Computed values

Within r2SCAN, the Zr6ZnGa(312) surface [Pm-3] is found to have a surface energy σ of 1.9 J m-2.
the Ti2ZnGa3(131) surface [Cmmm] (Ti2ZnGa3 termination above Ti2ZnGa3) was studied in r2SCAN, where its surface energy σ equals 1.5 J m-2.